First-principles data

| compound | symmetry | method | result |
|---|---|---|---|
| CeSeCl | No. 14 | r2SCAN+rVV10 | spontaneous magnetization 0.13 T |
| VNi3Pd2 | Cmmm | r2SCAN meta-GGA | spontaneous magnetization 0.005 T; spin polarization ratio at the Fermi level 25 % |
| Ni8N | Fm-3m | r2SCAN meta-GGA | spontaneous magnetization 0.44 T; spin polarization ratio at the Fermi level -52 % |
| Cr2ZrO7 | No. 58 | r2SCAN+U | spontaneous magnetization 0.13 T; spin polarization ratio at the Fermi level 100 % |
| CsK4Pu3O12 | No. 12 | r2SCAN+U | spontaneous magnetization 0.10 T |
| Ni3Cu4 | No. 139 | r2SCAN meta-GGA | spontaneous magnetization 0.20 T; spin polarization ratio at the Fermi level -35 % |
| Fe3Co5 | Fmmm | r2SCAN meta-GGA | spontaneous magnetization 2.34 T; spin polarization ratio at the Fermi level -54 % |
| LaVFe11 | No. 44 | r2SCAN meta-GGA | spontaneous magnetization 1.64 T; spin polarization ratio at the Fermi level -41 % |
| Cr2Rh6Ir | No. 12 | r2SCAN meta-GGA | spontaneous magnetization 0.27 T; spin polarization ratio at the Fermi level 22 % |
| Nb2FeNi3 | No. 194 | r2SCAN meta-GGA | spontaneous magnetization 0.61 T; spin polarization ratio at the Fermi level 45 % |
| CsNpI6 | No. 166 | r2SCAN+rVV10 | spontaneous magnetization 0.071 T; spin polarization ratio at the Fermi level 49 % |
| Ba3BiRh2O9 | No. 164 | r2SCAN meta-GGA | spontaneous magnetization 0.16 T; spin polarization ratio at the Fermi level -99 % |